First-principles data

- tetragonal C1 Ni2 in I4/mcm: PBEsol+DMFT electronic heat capacity coefficient γ 2.055 mJ/(mol K²)
- rhombohedral Mg1 N2 Nb1 in R3̄m: PBEsol+DMFT electronic heat capacity coefficient γ 3.068 mJ/(mol K²)
- hexagonal In3 Pd1 Ru2 Sc3 (101̄0) in P6̄2m, 13.2 Å film: PBEsol+DMFT electronic heat capacity coefficient γ 19.764 mJ/(mol K²)
- L12 TaCo₃: PBEsol+DMFT electronic heat capacity coefficient γ 11.140 mJ/(mol K²)
- Nb2CrRu in P4/mmm, (110) surface, 8.7 Å film: PBEsol+DMFT electronic heat capacity coefficient γ 17.024 mJ/(mol K²)
- monoclinic Ca2 Hf1 N4 V1 in P2/m, on the lattice of Ca2HfTaN4: PBEsol+DMFT electronic heat capacity coefficient γ 18.336 mJ/(mol K²)
- Y2PdZnAl4 in Amm2: PBEsol+DMFT electronic heat capacity coefficient γ 6.592 mJ/(mol K²)
- orthorhombic Fe2 La1 N1 P1 (100) in Cmcm, 5.6 Å film: PBEsol+DMFT electronic heat capacity coefficient γ 26.910 mJ/(mol K²)
- tetragonal Al2 Fe1 Pt1 in P4/mmm: PBEsol+DMFT electronic heat capacity coefficient γ 2.456 mJ/(mol K²)
- Ni6CuAu in P2/m: PBEsol+DMFT electronic heat capacity coefficient γ 151.52 mJ/(mol K²)
- orthorhombic Co3 Cr2 Ni3 S8 in F222: PBEsol+DMFT electronic heat capacity coefficient γ 128.82 mJ/(mol K²)
- MnCu4Al5 in P4/mmm: PBEsol+DMFT electronic heat capacity coefficient γ 27.82 mJ/(mol K²)
- orthorhombic C1 N1 Ta1 Ti1 in Pmn2₁: PBEsol+DMFT electronic heat capacity coefficient γ 2.488 mJ/(mol K²)
- monoclinic Co4 Rh4 W1 in Cm: PBEsol+DMFT electronic heat capacity coefficient γ 50.715 mJ/(mol K²)
- tetragonal Fe1 Ni1 P1 in P4/nmm: PBEsol+DMFT electronic heat capacity coefficient γ 25.380 mJ/(mol K²)
- rhombohedral Lu2 Ni3 Ru1 in R3̄m: PBEsol+DMFT electronic heat capacity coefficient γ 17.502 mJ/(mol K²)
- Cr13Sn3 in Pm-3m: PBEsol+DMFT electronic heat capacity coefficient γ 102.40 mJ/(mol K²)
- tetragonal Al5 Co1 Mo1 in P4/mmm: PBEsol+DMFT electronic heat capacity coefficient γ 19.124 mJ/(mol K²)
- orthorhombic Mo1 N2 Ta1 in Cmc2₁: PBEsol+DMFT electronic heat capacity coefficient γ 5.060 mJ/(mol K²)
- monoclinic Bi1 Ni1 Sb1 Sn1 in Pm, 1 + 1 superlattice: PBEsol+DMFT electronic heat capacity coefficient γ 6.792 mJ/(mol K²)
- tetragonal Co1 Pt2 Zr1 in I4/mmm: PBEsol+DMFT electronic heat capacity coefficient γ 65.48 mJ/(mol K²)
- cubic Al1 Ir1 Ta1 Tc1 (110) in F4̄3m, 6.5 Å film: PBEsol+DMFT electronic heat capacity coefficient γ 10.080 mJ/(mol K²)
- tetragonal Ni2 Si2 Y1 in I4/mmm: PBEsol+DMFT electronic heat capacity coefficient γ 8.300 mJ/(mol K²)
- tetragonal B2 Fe1 Ir1 Y1 in I4̄m2: PBEsol+DMFT electronic heat capacity coefficient γ 3.500 mJ/(mol K²)
- orthorhombic C2 La1 Ru1 in Amm2, on the lattice of LaCoC2: PBEsol+DMFT electronic heat capacity coefficient γ 4.984 mJ/(mol K²)
- tetragonal B1 Co1 N1 Sc1 (100) in P4/nmm, 8.2 Å film: PBEsol+DMFT electronic heat capacity coefficient γ 5.620 mJ/(mol K²)
- hexagonal Co1 Ru2 in P6̄m2: PBEsol+DMFT electronic heat capacity coefficient γ 16.800 mJ/(mol K²)
- trigonal Ni5 Pd1 (101̄0) in P3̄m1, 4.4 Å film: PBEsol+DMFT electronic heat capacity coefficient γ 200.82 mJ/(mol K²)
- tetragonal In4 Pd1 Sc5 in P4/mmm: PBEsol+DMFT electronic heat capacity coefficient γ 18.53 mJ/(mol K²)
- monoclinic Co1 Si1 Zr1 in P2₁/m: PBEsol+DMFT electronic heat capacity coefficient γ 8.667 mJ/(mol K²)
- Cu2CdVS2Se2 in Fmm2: PBEsol+DMFT electronic heat capacity coefficient γ 40.120 mJ/(mol K²)
- tetragonal Fe3 Si4 in I4/mmm: PBEsol+DMFT electronic heat capacity coefficient γ 50.652 mJ/(mol K²)